DFT results

crystal; space group; system; theory; E_f [eV/atom]
rubidium potassium oxide (Rb3K5O4); Cm; -; r2SCAN; -1.12
YCo3B2; P6/mmm; no spin; r2SCAN; -0.39
Cu1 H1 S1; Pnma; -; r2SCAN+D4; -0.18
rubidium gold iodide (Rb4Au3I7); C2/m; -; PBE; -0.88
bismuth aluminum chloride (BiAlCl6); P-31c; -; r2SCAN+rVV10; -1.51
Ba2 O6 P1 Y1; Fm-3m; -; r2SCAN+rVV10; -3.12
sodium ruthenium tungsten oxide (NaRuWO6); F-43m; -; r2SCAN; -1.77
calcium titanium nitride (CaTi3N4); R-3m; -; r2SCAN; -1.78
orthorhombic perovskite BaPbO3; -; -; r2SCAN; -1.92
TaNbC2; P-6m2; -; LDA; -0.43
Na2TaWO6; P4/mmm; -; r2SCAN+rVV10; -2.60
lithium indium tin oxide (LiInSnO4); Imma; -; HSE06; -1.75